DFT results

With HSE, we obtain for C22H22CoN4O6 (P-1) a calculated direct band gap of 3.27 eV. With HSE, we obtain for the (100) surface of CdAs2 (I4122) (ending in half a plane of Cd over As, from the bulk band edges) a CBM depth below vacuum of 3.72 eV. With r2SCAN+U, we obtain for FeMoO3 (P-31c) a modulus of rigidity (G) of 85 GPa and an elastic modulus of 224 GPa. Calculations on C4H4Li2O6 (Cc) with r2SCAN+rVV10 yield a 11 component of the elastic stiffness tensor in Voigt notation of 98.1 GPa, a 12 component of the elastic stiffness tensor in Voigt notation of 38.0 GPa, a 13 component of the elastic stiffness tensor in Voigt notation of 19.4 GPa, a 22 component of the elastic stiffness tensor in Voigt notation of 64.8 GPa, a 23 component of the elastic stiffness tensor in Voigt notation of 16.0 GPa and a 33 component of the elastic stiffness tensor in Voigt notation of 34.9 GPa. Calculations on As2LiMnNa2 (Ibam) with r²SCAN yield a number of 3d electrons per manganese atom in filled states of 5.5, a barycentre of the filled part of the Mn 3d band referenced to the Fermi energy of -3.27 eV, a number of 4s electrons per arsenic atom in filled states of 1.7, a barycentre of the filled part of the As 4s band referenced to the Fermi energy of -10.42 eV, a number of 4p electrons per arsenic atom in filled states of 4.5 and a barycentre of the filled part of the As 4p band referenced to the Fermi energy of -2.19 eV. Calculations on the (11-20) Br2INa surface (P63/mmc) (6.9 Å thick film) with r²SCAN yield a calculated E_gap of 1.75 eV. Calculations on Hf2N2O (P1) with r2SCAN shifted to the HSE06 gap yield a long-wavelength index of refraction of 2.48, an electronic dielectric constant of 6.16, a refractive index at a wavelength of 589 nm of 2.58, a double refraction at long wavelengths of 0.018, a birefringence at a wavelength of 589 nm of 0.020 and an Abbe number (ν_d) of 20. With r²SCAN, we obtain for a nearest-neighbor In_{Ga}–Sc_{Ga} pair in wurtzite GaN a pairing energy (positive = bound) for (In_{Ga}–Sc_{Ga})[0] from In_{Ga}[0] + Sc_{Ga}[0] of 0.01 eV. Calculations on Ni4AuS8 (F-43m) with r²SCAN yield an intraband plasma frequency of 2.20 eV, a root-mean-square Fermi velocity of 2.57 ×10⁵ m/s and a product of resistivity and mean free path of 28.7 ×10⁻¹⁶ Ω m². Calculations on AsGaSe4 (P-42c) with PET-OMat-S+D3(BJ) (machine-learned potential) yield a lowest ω_opt(Γ) (< 0 if imaginary) of 42.75 cm⁻¹. Calculations on 3R-MoSe2 (uniaxially strained by +2% along [0001]) with HLE17 yield a calculated smallest direct gap of 1.438 eV. Experimentally, unstrained MoSe2 (P63/mmc) has a smallest direct gap of 1.57 eV (300 K, A exciton transition energy, exciton binding not added). With GGA-PBEsol, we obtain for antifluorite K2O a calculated smallest direct gap of 2.382 eV. Calculations on amorphous SiO2/largely crystalline HfO2 with an oxide layer of 50% Ag and 50% Mg with r2SCAN with HSE06's opening (remark: a learned potential made the glass) yield a calculated band gap E_g of the slab of 3.685 eV. Calculations on V_{P} in As3Be2PSn2 (C2) with HSE yield a (+/0) charge transition level above the VBM of 0.52 eV, a donor ionization energy (+/0) of 0.84 eV, an acceptor ionization energy (0/−) of 0.84 eV and a (0/−) charge transition level below the CBM of 0.52 eV. Calculations on YNiCuSi2 (I-4m2) with r2SCAN, with independent particles yield a film extinction coefficient at 365 nm of 2.35 and a Re(ñ) of the film at 365 nm of 2.64. With PET-OMat-S (machine-learned potential), we obtain for RbRhS2 (R-3m) (remark: without LO-TO splitting) an ω_max(Γ) of 308 cm⁻¹.